Computed values

| Compound | Symmetry | Method | Result |
|---|---|---|---|
| Se3V2 | P-1 | DFT-r2SCAN | electrons per atom (filled shells, V 3d) 3.7; band centre from the valence band top (filled shells, V 3d) -1.91 eV; electrons per atom (filled shells, Se 4p) 4.6; band centre from the valence band top (filled shells, Se 4p) -3.27 eV |
| Au3CuIn | Pmmn | DFT-r2SCAN | electrons per atom (filled shells, In 5p) 2.2; band centre from the Fermi level (filled shells, In 5p) -3.82 eV |
| Co3Ru | I4/mmm | DFT-r2SCAN | electrons per atom (filled shells, Co 3d) 7.7; band centre from the Fermi level (filled shells, Co 3d) -2.85 eV; electrons per atom (filled shells, Ru 4d) 7.5; band centre from the Fermi level (filled shells, Ru 4d) -2.90 eV |
| Ba2Ga3SiZn4 | P-4m2 | DFT-r2SCAN | electrons per atom (filled shells, Ba 5p) 6.0; band centre from the Fermi level (filled shells, Ba 5p) -13.24 eV; electrons per atom (filled shells, Zn 3d) 10; band centre from the Fermi level (filled shells, Zn 3d) -7.29 eV; electrons per atom (filled shells, Ga 4s) 1.6; band centre from the Fermi level (filled shells, Ga 4s) -5.93 eV |
| Ag5ZnAl6 | Cmmm | DFT-r2SCAN | electrons per atom (filled shells, Ag 4d) 9.7; band centre from the Fermi level (filled shells, Ag 4d) -5.87 eV; electrons per atom (filled shells, Zn 3d) 9.9; band centre from the Fermi level (filled shells, Zn 3d) -8.04 eV; electrons per atom (filled shells, Al 3p) 2.5; band centre from the Fermi level (filled shells, Al 3p) -4.14 eV |
| HgNpO8P2 | C2/m | r²SCAN+U | electrons per atom (filled shells, Hg 5d) 9.8; band centre from the valence band top (filled shells, Hg 5d) -5.70 eV; electrons per atom (filled shells, Np 6d) 1.4; band centre from the valence band top (filled shells, Np 6d) -4.66 eV; electrons per atom (filled shells, Np 5f) 3.7; band centre from the valence band top (filled shells, Np 5f) -0.92 eV |
| Au6NiZn5 | Immm | DFT-r2SCAN | electrons per atom (filled shells, Ni 3d) 9.0; band centre from the Fermi level (filled shells, Ni 3d) -1.07 eV; electrons per atom (filled shells, Au 5d) 9.8; band centre from the Fermi level (filled shells, Au 5d) -5.08 eV; electrons per atom (filled shells, Zn 3d) 10; band centre from the Fermi level (filled shells, Zn 3d) -7.90 eV |
| BaBi3Cu | Pmn2_1 | r²SCAN+rVV10 | electrons per atom (filled shells, Bi 6p) 3.6; band centre from the Fermi level (filled shells, Bi 6p) -2.59 eV |